First-principles data

HSE predicts that a Bi3FeO7(100) slab (P2_1) (terminated by 2 Bi over O, from the bulk band edges) has a conduction band minimum below the vacuum level of 3.87 eV.
LDA gives Mo2RuNi (Cmmm) a mean density of states in a window of roughly ±0.2 eV centred on EF of 0.795 states/eV per atom and a Fermi-surface average of vF of 4.223 10⁵ m/s.
r²SCAN predicts that the 3C-SiC(110)/ZrMo2 interface has an interfacial energy of 1.79 J/m2.
r²SCAN gives HfCo7 (P4/mmm) a Hf 5d partial density of states at the Fermi level per eV per Hf atom of 0.24 and a Co 3d partial density of states at the Fermi level per eV per Co atom of 0.56.
r2SCAN + SOC gives hole transport in Cu3NbSe3S (R3m) a S at carrier concentration 1e+18 cm⁻³ and T = 900 K of 736 μV/K, a S at carrier concentration 1e+19 cm⁻³ and T = 900 K of 538 μV/K, a S at carrier concentration 1e+20 cm⁻³ and T = 900 K of 343 μV/K and a S at carrier concentration 1e+21 cm⁻³ and T = 900 K of 165 μV/K.
r2SCAN + SOC predicts that hole transport in Hg2ZnTe3 (Cc) (remark: The undoped crystal's own electrons and holes change the coefficient by 10 μV/K or more up to 10¹⁹ per cm³ at 300 K, up to 10¹⁹ at 600 K and up to 10²⁰ at 900 K, and the second set's often at heavier doping and lower temperature too. Those values, of which some even have their sign reversed, hang on the gap, and on giving electrons and holes the same relaxation time. r2SCAN usually makes a gap too narrow. HSE06 gives these bands a gap of 0.38 eV) has a S at carrier concentration 1e+18 cm⁻³ and T = 300 K of 14 μV/K, a S at carrier concentration 1e+19 cm⁻³ and T = 300 K of 212 μV/K, a S at carrier concentration 1e+20 cm⁻³ and T = 300 K of 89 μV/K and a S at carrier concentration 1e+21 cm⁻³ and T = 300 K of 28 μV/K.
HSE predicts that Al at the Ni position (Al_Ni) in Ni3ZnSi2 (P6/mmm) (1 in 18) has a mean density of states in a window of roughly ±0.4 eV centred on EF of 0.260 states/eV per atom.
TASK predicts that Si4C3Ge (P-43m) (at 4 GPa) has a mean density of states in a window of roughly ±0.2 eV centred on EF of 0.114 states/eV per atom.